optPBE-vdW gives Ta2V2CN in Pm a DOS near EF (about ±0.2 eV) of 0.539 states/eV per atom, a direction-averaged Drude plasma frequency of 4.230 eV and a product of resistivity and electron mean free path, averaged over directions of 11.48 10⁻¹⁶ Ω m². r2SCAN with HSE06 band edges predicts that Cl on the O site in Mg2Pt3O8 in C2/m (site 4i at 0.4 0 0.63) (remark: further charges may be stable) has a no-phonon line energy for hole trapping by the defect in charge state 0 of 1.98 eV, an E_rel (h⁺ capture at q = 0) of 0.42 eV, a mean energy of the phonons coupled to hole capture by a centre of charge 0 of 59 meV, a lower-bound Huang-Rhys factor for capture of a hole by the defect with charge 0 of 7.1, a classical energy barrier for hole capture by multiphonon emission at charge 0 of 1.47 eV and a photoluminescence peak energy for radiative recombination of a valence-band hole with the defect in charge state 0 of 1.57 eV. r2SCAN meta-GGA gives Mg3N2 in Ia-3 (at 600 K) a heat-carrier mean free path (median) of 26 nm, a thermal-conductivity-weighted median phonon group velocity of 5.1 km s⁻¹ and a median lifetime of heat-carrying phonons of 4.9 ps. r2SCAN meta-GGA gives V6C3N in R3 a reflectance at 450 nm of 56 %, a reflectance at 550 nm of 58 %, a reflectance at 633 nm of 58 % and a reflectance at 650 nm of 58 %. r2SCAN meta-GGA predicts that FrRbAu2 in Amm2 has an E_hull of 10 meV atom⁻¹, a density of 7.49 g/cm3 and a formation energy with SOC of -0.279 eV per atom. r2SCAN+U predicts that BaCoNbO5 in C2/c has a TN of 41 K, a mean-field transition temperature TMF of 68 K, a Weiss temperature of -76 K, a width of the magnon spectrum of 8.7 meV, a maximum magnon velocity v_max of 4.3 km s⁻¹ and a smallest spin wave velocity of 1.9 km s⁻¹. DD-r2SCANH gives cesium uranate in Cmmm (+1% uniaxial strain along [100]) (remark: doubtful: the step to a band edge, which was taken from another method's bands, may not hold here) a computed bandgap of 6.00 eV. r2SCAN+rVV10 gives ThPuCl6 in R-3 a Pu spin moment magnitude (with SOC) of 5.16 μB and a net spin magnetic moment including spin–orbit interaction of 5.83 μB per formula unit.